First-principles data

HSE06 + spin-orbit coupling run on ordered ZnSn0.5Si0.5As2 in I-4, #82, p-type transport finished: (PF/τ)_max (300 K) = 8.5 ×10¹⁰ W/(m K² s), (PF/τ)_max (600 K) = 31 ×10¹⁰ W/(m K² s), (PF/τ)_max (900 K) = 60 ×10¹⁰ W/(m K² s)
DFT (r2SCAN) run on BaTb2O4 in Pnma, #62, evaluated at temperature T = 300 K finished: median phonon group velocity (heat-carrying modes, minimum-κ direction) = 2.0 km/s, median lifetime of heat-carrying phonons along the direction of lowest thermal conductivity = 23 ps
r2SCAN+rVV10 run on CH10AlFN2O6P2 in Cmcm, #63 finished: lattice vibrational free energy at 50 K = 196 meV per atom, lattice vibrational free energy at 100 K = 195 meV per atom, lattice vibrational free energy at 200 K = 191 meV per atom, lattice vibrational free energy at 298 K = 182 meV per atom, lattice vibrational free energy at 600 K = 133 meV per atom, lattice vibrational free energy at 1000 K = 30 meV per atom
HISS run on Cs3VO4 in Imm2 finished: cell volume per atom = 23.9 Å³/atom